[r²SCAN] D024 ZrPd3 [P63/mmc]: resistivity ρa at room temperature = 16 uOhm cm, c-axis resistivity at room temperature = 13 uOhm cm
[r²SCAN] PrPt₃B (praseodymium platinum boride) [P4mm, tetragonal]: resistivity ρa at room temperature = 8.3 uOhm cm, c-axis resistivity at room temperature = 8.1 uOhm cm
[r²SCAN] HfNi₄As₂ (hafnium nickel arsenide) [P4₂/mnm, tetragonal]: resistivity ρa at room temperature = 59 uOhm cm, c-axis resistivity at room temperature = 35 uOhm cm
[r²SCAN] SrRh₂P₂ (strontium rhodium phosphide) [I4/mmm, tetragonal]: resistivity ρa at room temperature = 34 uOhm cm, c-axis resistivity at room temperature = 45 uOhm cm